[BEEF-vdW] AgAuO2Sn (space group C2/c, No. 15): unit cell volume (20 atoms) = 366.4 Å³
[rVV10] In4Ga2Te3Se3 (space group Cm): unit cell volume (24 atoms) = 768.0 Å³
[r2SCAN] Ba3PSb2 (space group P-62m, No. 189): unit cell volume = 478.9 Å³, number of formula units Z = 2
[PBEsol] Lu3NSi (space group Cmcm, No. 63): unit cell volume = 368.1 Å³, number of atoms in the cell = 20